Simulation summary

r2SCAN meta-GGA predicts that a (10-10) film of Mg2Ir3Sb (about 8 Å thick (on the ordered crystal's own axes), with In for the outermost Mg) has a theoretical band gap of 0.00 eV.

r²SCAN with HSE06 band edges predicts that O vacancy in Mg2Pt3O8 in C2/m (site 4i at 0.1 0 0.36, in equilibrium with the phases into which the crystal would decompose) (remark: further charges may be stable) has a ΔEf(q = 0) with the Fermi energy at the VBM of 1.58 eV and a ΔEf(q = -1) with the Fermi energy at the VBM of 3.77 eV.

r²SCAN with HSE06 band edges predicts that Sr-site Er in BaSr2O3 in Immm, orthorhombic (remark: 4f levels left out) has a (0/+) thermodynamic transition level above the valence band edge of 3.92 eV and a (0/+) thermodynamic transition level below the conduction band edge of 0.01 eV.

r2SCAN meta-GGA predicts that Mg2CuAlSe4 in I-42m, tetragonal ((100) in-plane biaxial strain of -1.5%) has a theoretical smallest valence-to-conduction band gap at the same k-point of 1.977 eV.

r2SCAN meta-GGA predicts that Sr2AgAu3Ge4 in P-4m2, tetragonal has an Ag 4d orbital occupancy per atom of 9.8, a band center ε_4d − EF of occupied Ag states of -5.03 eV, an Au 5d orbital occupancy per atom of 9.6, a band center ε_5d − EF of occupied Au states of -5.13 eV, a Ge 4s orbital occupancy per atom of 1.7 and a band center ε_4s − EF of occupied Ge states of -8.39 eV.

DFT-LDA predicts that Mo2IrO6 in P-3m1, trigonal (remark: not the ground state) has an E_form of -1.77 eV atom⁻¹.

HSE06 hybrid DFT predicts that BaCu2TiS4 in I222, orthorhombic (external pressure of 4.5 GPa) has a distance from sulfur to the furthest atom in its first coordination sphere of 2.245 Å and a ΔV/V0 of -10.31 %.

r2SCAN meta-GGA gives a neutral S vacancy in stannite-type CuZn2GaS4 (S-rich chemical potentials) a formation energy of the unrelaxed defect of 4.25 eV and a Δμ_tot of 0.0 μ_B.